Formula & Space group & System & Functional & Remark & Result \\
\hline
Ba$_{3}$CrO$_{5}$ & I4/mcm & - & r²SCAN+U & - & maximum sphere-projected spin moment 1.49 μ_B \\
MgCdHg$_{2}$Se$_{4}$ & P3m1 & P3m1-type order, 30% pairs of dissimilar atoms & SCAN+rVV10 & doubtful: it includes the strain energy of another functional's geometry & formation energy per atom -0.60 eV/atom \\